With r2SCAN, we obtain for hexagonal Co2ZnGe (#187) a net magnetic moment of 0.00 μB per formula unit.
Calculations on Na2EuMgSb2 (Pmc21) with r2SCAN+rVV10 yield a net magnetic moment of 7.00 μB per formula unit.
Calculations on orthorhombic KCuPtS3 (#63) with r2SCAN yield a net magnetic moment of 0.00 μB per formula unit.
With PBEsol, we obtain for orthorhombic ZrVN2 (#25) a net magnetic moment of 0.19 μB per formula unit.
Calculations on orthorhombic NbCo3P2 (#31) with r2SCAN+rVV10 yield a net magnetic moment of 2.68 μB per formula unit.
Calculations on tetragonal Pt3Ni2Au (#123) with AM05 yield a net magnetic moment of 2.20 μB per formula unit.
With r2SCAN, we obtain for orthorhombic Cs2NdTbTe4 (#51) (remark: 4f moments left out) a net magnetic moment of 0.00 μB per formula unit.
With r2SCAN, we obtain for TiVInC (P63mc) a net magnetic moment of 0.00 μB per formula unit.
With r2SCAN+U, we obtain for triclinic FeSiO3 (#2) a net magnetic moment of 0.00 μB per formula unit.
With r2SCAN, we obtain for LaYMg2 (P4/mmm) a net magnetic moment of 0.00 μB per formula unit.
With r2SCAN+D4, we obtain for monoclinic AsBr2Cl5 (#4) a net magnetic moment of 0.00 μB per formula unit.
With r2SCAN, we obtain for tetragonal ScHf2ZrN4 (#123) a net magnetic moment of 0.00 μB per formula unit.
With r2SCAN, we obtain for trigonal MgTaO3 (#165) a net magnetic moment of 0.00 μB per formula unit.
With HSEsol, we obtain for tetragonal B2AsP (#122) a net magnetic moment of 0.00 μB per formula unit.
With r2SCAN, we obtain for orthorhombic NbCu (#63) a net magnetic moment of 0.00 μB per formula unit.
Calculations on KPbBi (P63mc) with r2SCAN+rVV10 yield a net magnetic moment of 0.00 μB per formula unit.
With PBEsol, we obtain for RuFe2Ni (P4/mmm) (remark: another spin order may be lower) a net magnetic moment of 5.12 μB per formula unit.
With r2SCAN, we obtain for tetragonal ScZr2Co3 (#123) a net magnetic moment of 2.23 μB per formula unit.
Calculations on cubic Co4Al3Fe (#229) with PW91 yield a net magnetic moment of 5.00 μB per formula unit.
With r2SCAN, we obtain for Ca2Pt2Ag (Immm) a net magnetic moment of 0.00 μB per formula unit.
With r2SCAN, we obtain for TaMoCo (Ima2) a net magnetic moment of 0.00 μB per formula unit.
Calculations on hexagonal K3As (#194) with vdW-DF3-opt2 yield a net magnetic moment of 0.00 μB per formula unit.
With HSE06, we obtain for hexagonal Ba2IrNbO6 (#194) a net magnetic moment of 0.00 μB per formula unit.
With r2SCAN, we obtain for rhombohedral Mg2GaSbO6 (#146) a net magnetic moment of 0.00 μB per formula unit.
With HSE06, we obtain for Ni5Nb4O15 (P-3) a net magnetic moment of 0.00 μB per formula unit.
Calculations on orthorhombic Bi2CoO5 (#26) with r2SCAN+U+rVV10 yield a net magnetic moment of 0.00 μB per formula unit.
Calculations on orthorhombic AlB3C3N2 (#39) with r2SCAN yield a net magnetic moment of 0.00 μB per formula unit.
With r2SCAN+D3, we obtain for cubic Yb2CdS4 (#227) (remark: in its own antiferromagnetic order) a net magnetic moment of 0.00 μB per formula unit.
With r2SCAN, we obtain for rhombohedral Tb3Cr3Te4 (#166) (remark: 4f moments left out; the magnetic order is undecided) a net magnetic moment of 0.00 μB per formula unit.
Calculations on PbLa2S4 (P2221) with r2SCAN+rVV10 yield a net magnetic moment of 0.00 μB per formula unit.
Calculations on tetragonal KCo2O4 (#82) with r2SCAN+U yield a net magnetic moment of 1.00 μB per formula unit.
With r2SCAN, we obtain for monoclinic CrZn6Ga6 (#12) (remark: another spin order may be lower) a net magnetic moment of 3.29 μB per formula unit.